Computed values

Compound, Space group, Method, Remark, Result
PbYCl5, P212121, r2SCAN+rVV10, -, volume of the conventional unit cell (Z = 4) 756.3 Å³; volume per atom 27.01 Å³
platinum(II) fluoride, P42/mnm, MACE-MPA-0 (machine-learned potential), doubtful: it relaxed to a cell whose proportions differ from the given one's by over 8%, volume of the conventional unit cell (Z = 2) 89.61 Å³